Zn11AuSc (#12) was studied in r2SCAN meta-GGA, where its C11 equals 153 GPa, its C12 equals 71.9 GPa, its C13 equals 73.2 GPa, its C22 equals 160 GPa, its C23 equals 78.0 GPa and its C33 equals 163 GPa.

titanite-type MnSi2O5 was studied in r2SCAN+U, where its C11 equals 159 GPa, its C12 equals 119 GPa, its C13 equals 88.8 GPa, its C22 equals 420 GPa, its C23 equals 141 GPa and its C33 equals 365 GPa.

Mg9SrBa2 (#166) was studied in r2SCAN meta-GGA, where its C11 equals 41.3 GPa, its C12 equals 17.7 GPa, its C13 equals 17.0 GPa, its C33 equals 49.6 GPa, its C44 equals 13.4 GPa and its C14 equals -0.8 GPa.

Within r2SCAN meta-GGA, MgRh2ZnGa2 (P-3m1) is found to have a C11 of 244 GPa, a C12 of 117 GPa, a C13 of 79.9 GPa, a C33 of 204 GPa, a C44 of 36.2 GPa and a C14 of 35.0 GPa.

Within r2SCAN+U+rVV10, RbMnBr3 (P63cm) is found to have a C11 of 34.1 GPa, a C12 of 12.5 GPa, a C13 of 11.1 GPa, a C33 of 33.4 GPa and a C44 of 3.0 GPa.

Within r2SCAN meta-GGA, Mg8Pt2In (C2/m) is found to have a C11 of 95.9 GPa, a C12 of 33.6 GPa, a C13 of 29.1 GPa, a C22 of 92.2 GPa, a C23 of 31.0 GPa and a C33 of 83.9 GPa.

Within r2SCAN meta-GGA, CaPtSi (P21/c) is found to have a C44 of 39.6 GPa, a C55 of 49.3 GPa, a C66 of 33.7 GPa, a C15 of -6.9 GPa, a C25 of 5.1 GPa and a C35 of -9.4 GPa.

YLi3Se3 (#148) was studied in r2SCAN meta-GGA, where its C11 equals 73.1 GPa, its C12 equals 23.3 GPa, its C13 equals 24.6 GPa, its C33 equals 78.0 GPa, its C44 equals 29.8 GPa and its C14 equals 0.8 GPa.